First-principles data

| crystal | space group | system | theory | remark | result | experimental value |
|---|---|---|---|---|---|---|
| AsC4Hf6 | Cmcm | - | r2SCAN | - | Hf-5d N(EF) per eV per Hf atom 0.24; C-2p N(EF) per eV per C atom 0.044; As-4s N(EF) per eV per As atom 0.001; As-4p N(EF) per eV per As atom 0.030 | - |
| cesium copper cadmium selenide CsCuCdSe2 | Cmme | substitutional I on the Se site, 1 out of 12 | HISS | - | calculated largest Eg near the Fermi energy 1.111 eV; calculated energy gap between occupied and unoccupied states 0.559 eV; total spin moment ms of the cell 1 μ_B; highest spin magnetic moment among all atomic sites 0.154 μ_B | - |
| nickel antimonide Ni11Sb | P4/nmm | double counting: fixed, bands: r2scan, kelvin: 600 | r2SCAN+DMFT at 600 K with a fixed double counting, paramagnetic | - | band gap of the paramagnetic state from DMFT 0.0 eV; largest instantaneous local magnetic moment along one axis from DMFT 1.02 μ_B | - |
| B1 magnesium oxide | - | Sc–Sc defect pair (Sc_Mg–Sc_Mg) | r2SCAN | - | charge-state transition level (2+/+) referenced to the VBM 4.22 eV; charge-state transition level (+/0) referenced to the VBM 5.15 eV | - |
| calcium manganese cobalt germanide CaMnCoGe2 | I-4m2 | - | r2SCAN | - | Vzz at the Ge nucleus 9.24 ×10²¹ V/m²; (Vxx − Vyy)/Vzz at the Ge site 0.76; absolute value of the nuclear quadrupole coupling constant of germanium 43.8 MHz; highest pure quadrupole resonance frequency of germanium 6.95 MHz | - |
| fluorite-type barium fluoride | - | Li interstitial | r2SCAN with HSE06 band edges | further charges may be stable | charge-state transition level (+/0) referenced to the VBM 7.73 eV; donor ionization energy (+/0) 1.03 eV | - |
| cesium manganese oxide Cs3MnO3 | P-1 | (010) surface, Cs termination above Cs and 2 O, from the bulk band edges | HSE06 | The ionisation energy lies outside the usual range, so it may be wrong | surface ionisation energy 1.94 eV | - |
| zirconium sulfide Zr5S4 | I4/m | - | MACE-MPA-0 (machine-learned potential) | - | E_form -1.29 eV atom⁻¹ | - |
| tetragonal CsAuBr3 perovskite | I4/mmm | - | r2SCAN | - | calculated band gap 0.69 eV | band gap 1.6 eV |
| Al2O3 | - | H migration by the interstitial mechanism, corundum, charge +1 | CCSD(T) embedded in RPA+ | this method missed its lab check | three-dimensional diffusion barrier 0.90 eV | - |
| thallium neptunium selenide Tl3NpSe4 | C2/c | - | r2SCAN+rVV10 | - | Np-projected spin moment magnitude from a calculation with spin-orbit coupling 2.91 μ_B; total spin magnetic moment with spin-orbit coupling 2.88 μB per formula unit | - |
| LaMg4Co | Pmma | - | r2SCAN | - | Vzz at the La nucleus 19.3 ×10²¹ V/m²; (Vxx − Vyy)/Vzz at the La site 0.23; absolute value of the nuclear quadrupole coupling constant of lanthanum 96.3 MHz; highest pure quadrupole resonance frequency of lanthanum 20.5 MHz; Vzz at the Co nucleus 10.4 ×10²¹ V/m²; (Vxx − Vyy)/Vzz at the Co site 0.21 | - |
| Sr-Au-Ga compound Sr2Au6Ga3 | R-3c | - | r2SCAN | - | unscreened Drude plasma frequency ħω_p 3.42 eV; lowest bare plasma energy over all polarisations 3.12 eV; position of the lowest plasmon resonance 10.45 eV; plasmonic FOM (−Re ε/Im ε) at 633 nm 0.46; solar absorptance of an opaque sample 35 %; VLT (10 nm film) 27 % | - |
| potassium cadmium oxide K4CdO3 | Cc | - | r2SCAN shifted to the HSE06 gap | - | calculated absorption edge offset above Eg 0.22 eV; photon energy at which the direct absorption coefficient reaches 10 μm⁻¹ 3.48 eV; α at 589 nm (direct transitions only) 0.00 per μm; ideal solar cell efficiency for a 0.5 μm thick absorber with direct absorption only 10.6 % | - |
| 4H-silicon carbide | - | substitutional vanadium on the Si site neighboring substitutional F on the C site | HSE06 | at or just beyond a band edge in HSE06 | charge-state transition level (−/2−) referenced to the VBM 3.14 eV; charge-state transition level (−/2−) under the CBM 0.00 eV | - |
| U-Ru-Sn compound U2Ru2Sn | P4/mbm | - | r2SCAN | - | E_form -0.37 eV atom⁻¹ | - |
| Mg-Pd-Ga compound Mg2PdGa | P63/mmc | - | r2SCAN | - | shortest Pd–Ga bond length 2.52 Å; minimum Mg–Mg interatomic distance 2.88 Å | - |
| AuGa/Ge (110) contact | - | - | r2SCAN with HSE06 band edges | this method failed its lab check | electron barrier height 0.69 eV; hole barrier height -0.04 eV | - |
| Pb(OH)Br | Pnma | - | r2SCAN | - | absolute value of the nuclear quadrupole coupling constant of bromine 35.4 MHz; highest pure quadrupole resonance frequency of bromine 18.0 MHz | - |
| Ca3LaZn8 | P3m1 | - | r2SCAN | - | bulk modulus B 56 GPa | - |
| sodium rhenium fluoride Na2ReF7 | C2/c | - | r2SCAN | - | net magnetic moment μ 0.00 μ_B/atom | - |
| Mg3Zn5Hf4O16 | P2 | ion: Mn2+ | r2SCAN+U, scaled to measurement | - | Eem(Mn²⁺) from r²SCAN+U 2.58 eV | - |
| GeSc2Te4 | C2/m | - | r2SCAN+rVV10 | - | average on-site IFC (Sc) 93 N/m; average on-site IFC (Ge) 40 N/m; average on-site IFC (Te) 82 N/m | - |
| ClSiTe | C2/m | - | r2SCAN+rVV10 | - | VB1–VB2 splitting 1.37 eV | - |